DFT results

[r2SCAN with HSE06 band edges] forsterite (Mg2SiO4) in Pnma, No. 62, substitutional lithium on the magnesium site, Wyckoff position 4a (0, 0, 0) (remark: further charges may be stable): PL band width W(300 K) for electron capture by the 0 state = 0.82 eV
[hybrid DFT (HSE06)] Sr3Ta2TiO9 in P-3m1, No. 164, neutral titanium antisite on the strontium site (site 2 of 2), cell size N_atoms = 45: near-Fermi-level density of states (DOS, window half-width ≈ 0.4 eV) = 0.185 states/eV per atom